Simulation summary

[MACE-MPA-0 (machine-learned potential)] In2PAs (R-3m): conventional cell volume (hexagonal axes) = 266.6 Å³, number of atoms in the cell = 12
[r2SCAN+rVV10] Tl2Te (C2/c): unit-cell volume = 4374 Å³, number of atoms in the cell = 132, volume per atom = 33.14 Å³
[PBEsol] trigonal Na3In3SeS5 (P31m, trigonal): volume of the conventional unit cell = 256.7 Å³, number of atoms in the cell = 12
[r2SCAN] tetragonal Ti5MnRh4 (P4/mmm, tetragonal): cell volume V = 143.7 Å³, number of formula units Z = 1